DFT results

r2SCAN+rVV10 gives W2TiSe2S4 (P3m1, #156) a L* of 64, a CIELAB a* (+ red, − green) of -1, a color parameter b* of -5 and a chroma C* of 6.
r2SCAN gives Cu3TeS2 (C2/m, #12) a L* of 68, a CIELAB a* (+ red, − green) of -3, a color parameter b* of 13 and a chroma C* of 13.
r2SCAN gives Pt8Ta (I4/mmm, #139) a L* of 82, a CIELAB a* (+ red, − green) of 3, a color parameter b* of -2 and a chroma C* of 3.
r2SCAN predicts that In4RhNiBa2 (Amm2, #38) has a L* of 73, a CIELAB a* (+ red, − green) of 6, a color parameter b* of -1 and a chroma C* of 6.
r2SCAN gives Ag3Au3Zn2 (Cmcm) a L* of 93, a CIELAB a* (+ red, − green) of -1, a color parameter b* of 4 and a chroma C* of 4.
r2SCAN gives ScCu4Te4 (I-42m, #121) a L* of 65, a CIELAB a* (+ red, − green) of -6, a color parameter b* of -4 and a chroma C* of 7.
r2SCAN gives Pd6SbTe2 (I4mm, #107) a L* of 81, a CIELAB a* (+ red, − green) of 0.00, a color parameter b* of 11 and a chroma C* of 11.
r2SCAN predicts that In2ZnMg2 (Amm2, #38) has a L* of 94, a CIELAB a* (+ red, − green) of -1, a color parameter b* of 0.00 and a chroma C* of 1.